First-principles data

Within vdW-DF2, Al2PSb in No. 160 is found to have a volume of the conventional unit cell (hexagonal axes) of 638.5 Å³, a number of formula units Z of 6 and a volume per atom of 26.60 Å³.
CsScBr2Cl in No. 123 was studied in PBEsol, where its cell volume V (5 atoms) equals 145.2 Å³.
KCl was studied in PET-OMat-S (machine-learned potential), where its unit cell volume (8 atoms) equals 260.4 Å³.
Ba2Sr2Bi2O in No. 139 was studied in HSE06, where its unit cell volume equals 490.7 Å³ and its number of atoms in the cell equals 14.
Ta5W3 in No. 123 was studied in r²SCAN, where its unit cell volume equals 137.5 Å³, its number of formula units Z equals 1 and its volume per atom equals 17.18 Å³.
ZrHfSi2Bi2 in P4mm was studied in PBEsol, where its unit cell volume equals 124.8 Å³ and its number of atoms in the cell equals 6.
BaMoAsPO8 in No. 8 was studied in SevenNet-l3i5 (machine-learned potential), where its unit cell volume equals 372.3 Å³, its number of atoms in the cell equals 24 and its volume per atom equals 15.51 Å³.
Within r2SCAN+rVV10, HInO2 in No. 31 is found to have a volume of the conventional unit cell of 79.59 Å³ and a number of atoms in the cell of 8.
Within LDA, ZnTe is found to have a unit cell volume (Z = 4) of 216.7 Å³.
PbBi5 in P-62m was studied in PBEsol, where its unit cell volume (6 atoms) equals 180.5 Å³.
Within vdW-DF-cx, WIr2Si2 in No. 164 is found to have a unit cell volume of 74.58 Å³ and a number of atoms in the cell of 5.
Within r²SCAN, HgF2 in P42/mnm is found to have a cell volume of 100.1 Å³ and a number of formula units Z of 2.
Within r2SCAN+rVV10, ZrSi3O8 in P3m1 is found to have a unit cell volume (12 atoms) of 236.5 Å³.
CaPd4P3 in No. 123 was studied in r²SCAN, where its unit cell volume equals 129.1 Å³ and its number of formula units Z equals 1.
PbSiS4 in No. 115 was studied in PBE+D3(BJ), where its conventional cell volume (6 atoms) equals 140.4 Å³.
Mg4Li3Ge in R-3m was studied in PBEsol, where its conventional cell volume (hexagonal axes) equals 452.3 Å³ and its number of formula units Z equals 3.
ordered K1.5Na1.5ScIn2O6 in No. 12 was studied in r²SCAN, where its unit cell volume (48 atoms) equals 631.7 Å³.
CuPt-ordered In0.5Ga0.5Sb was studied in PBEsol, where its unit cell volume (hexagonal axes) equals 379.0 Å³, its number of atoms in the cell equals 12 and its volume per atom equals 31.58 Å³.
Within r2SCAN+D4, V2(OH)2C in No. 12 is found to have a volume of the unit cell (14 atoms) of 113.4 Å³.
Sc3As2 in No. 166 was studied in HISS, where its conventional cell volume (hexagonal axes) equals 670.3 Å³, its number of atoms in the cell equals 30 and its volume per atom equals 22.34 Å³.
Within r²SCAN, Cs3In5Ga4 in No. 119 is found to have a unit cell volume of 750.2 Å³ and a number of atoms in the cell of 24.
SrCuO2 in No. 65 was studied in SevenNet-l3i5 (machine-learned potential), where its unit cell volume equals 219.8 Å³, its number of formula units Z equals 4 and its volume per atom equals 13.74 Å³.
Within r²SCAN, LuNi4Sn in No. 216 is found to have a conventional cell volume (24 atoms) of 332.4 Å³ and a volume per atom of 13.85 Å³.
davemaoite (CaSiO3) in No. 221 was studied in PBEsol, where its unit cell volume equals 45.52 Å³ and its number of atoms in the cell equals 5.